First-principles data

| Formula | Symmetry | Theory | Result |
|---|---|---|---|
| YFe2Si2 | Fmmm | GAM | cell volume (Z = 4) 281.3 Å³ |
| pyrochlore Lu2Ti2O7 | Fd-3m | r²SCAN | unit cell volume 999.7 Å³; number of formula units Z 8 |
| NbZrSTe3 | No. 156 | r2SCAN+rVV10 | unit cell volume (6 atoms) 160.4 Å³ |
| Cd4La3YPd8 | No. 166 | PBEsol | conventional cell volume (hexagonal axes) 997.6 Å³; number of atoms in the cell 48 |